According to vdW-DF-cx, a neutral Si vacancy (next to 3 Hf and 3 Ti) in HfNb2TiSi4 [R3m] (32-atom cell) has a density of electronic states g(E) within roughly 0.4 eV on either side of the Fermi level of 0.598 states/eV per atom.